tetragonal TaNi [#123], lattice parameters set to TaPd values by r2SCAN+rVV10 => density of states within about 0.2 eV of the Fermi level 0.858 states/eV per atom, mean Fermi velocity 4.548 10⁵ m/s, spin polarisation near the Fermi level -2.08 %, largest spin moment on one atom 0.301 μB, Drude plasma energy (mean over directions) 5.972 eV, Drude plasma energy (in the basal plane) 6.207 eV
tetragonal CeFe2P2 [#139] by mBEEF => density of states within about 0.2 eV of the Fermi level 0.648 states/eV per atom
rhombohedral CuGeAsS [#160], lattice parameters set to CuGeAsSe values by rVV10 => density of states within about 0.2 eV of the Fermi level 0.110 states/eV per atom
YAlSi [I41md] by DFT (LDA) => density of states within about 0.2 eV of the Fermi level 0.135 states/eV per atom